Simulation summary

compound	space group	method	conventional cell volume [Å³]	number of formula units Z
Au7Cd2Ag	Cm	PET-MAD-S 1.6 (machine-learned potential)	361.8	2